Computed values

Crystal, Symmetry, Method, Remark, Net moment [μB/formula unit]
tetragonal InAlN₂, P-4m2, r²SCAN, -, 0.00
spinel Y₂CdS₄, -, r2SCAN+rVV10, -, 0.00
Ag3Bi5I12, R3, r²SCAN, -, 0.00
Fe6CoPt, P4/mmm, GGA-PBE, -, 18.06
tetragonal Tl₇Fe₂O₂Cl₈, I4/mmm, r²SCAN, -, 0.00
orthorhombic Lu₃SbO₇, Cmcm, r²SCAN, -, 0.00
Rb2NaYbBr6, Fm-3m, r2SCAN+rVV10, -, 0.00
NaPd2Zn3, P6/mmm, GGA-PBE, -, 0.00
ZrNi15In4, P4/mmm, r²SCAN, -, 3.36
Cu3AuSn, P213, r²SCAN, -, 0.00
Ca3Mg6Si5, P63/m, r²SCAN, -, 0.00
trigonal RbCoO₆I, P312, r²SCAN, another spin order may be lower, 1.00
monoclinic BaPt₂Sn₂, C2/m, r²SCAN, -, 0.00
orthorhombic GdLuScH₃O₃, Imm2, r²SCAN, -, 0.00
tetragonal TiBrCl, P4/nmm, optB86b-vdW, another spin order may be lower, 2.00
cubic MnTe, Fm-3m, GGA-PBE, not the ground state, 4.31
tetragonal Rb₂PaWO₆, I4/mmm, r2SCAN+U, -, 0.00
GdNiIn, P-62m, r²SCAN, -, 7.47
FeSi, P21/c, GGA-PBEsol, other calculations of this phase find no net moment, 0.75
orthorhombic NpTe₃, Cmcm, r2SCAN+rVV10, -, 0.00
LaSb2FeO6, R3, HSE03, another spin order may be lower, 5.0
triclinic CoGe₂F₆, P-1, rev-vdW-DF2, another spin order may be lower, 3.00
xenotime YPO₄, I4₁/amd, r2SCAN0, -, 0.00
rhombohedral MgAl₂Se₄, R-3m, HSEsol, -, 0.00
tetragonal Na₂PtCuAl₄Ge₂, P4/nmm, r²SCAN, -, 0.00
Sc2FeSi2, C2/m, r²SCAN, -, 0.00
hexagonal Sc₃Co₂In₄, P-6, r²SCAN, the magnetic order is undecided, 0.65
monoclinic Ba₁₂Ho₇AlO₂₄, P2, HSE, 4f moments left out, 0.00
rhombohedral K₄Li₃Tl₂Ga₃F₁₈, R-3m, r²SCAN, -, 0.00
cubic MnCoNi₂, F-43m, DFT-LDA, another spin order may be lower, 5.59
triclinic CaMg₃Be₄Si₈P₁₆, P1, LAK, -, 0.00
tetragonal YSbTe, P4/nmm, rev-vdW-DF2, -, 0.00